crystal; symmetry; functional; formation energy [eV per atom]
CaPd2InGa; P4/nmm; r²SCAN; -0.7